DFT (r2SCAN) run on BaPbOsO6 in #149 finished: energy above hull (E_hull) = 38 meV atom⁻¹, cohesive energy of the solid = 4.93 eV/atom, mass density = 6.86 g/cm³, spin-orbit-corrected formation energy per atom = -1.559 eV/atom
r2SCAN+U+rVV10 run on NaTiSnCl6 in #15 finished: energy above hull (E_hull) = 36 meV atom⁻¹, mass density = 2.93 g/cm³, spin-orbit-corrected formation energy per atom = -1.652 eV/atom
r2SCAN+rVV10 run on KTlBr2 in #123 finished: energy above hull (E_hull) = 14 meV atom⁻¹, cohesive energy of the solid = 3.01 eV/atom, mass density = 4.72 g/cm³, spin-orbit-corrected formation energy per atom = -1.410 eV/atom
DFT (r2SCAN) run on Sc3Cu3Sb4 in #220 finished: energy above hull (E_hull) = 50 meV atom⁻¹, cohesive energy of the solid = 4.02 eV/atom, mass density = 6.75 g/cm³, spin-orbit-corrected formation energy per atom = -0.620 eV/atom